First-principles data

crystal & symmetry & functional & cell volume V [Å³] & number of formula units Z & volume per atom [Å³] \\
\hline
As$_{2}$BFe$_{3}$Mn$_{3}$ & P$\bar{6}$2m & DFT-r2SCAN & 107.2 & 1 & 11.91 \\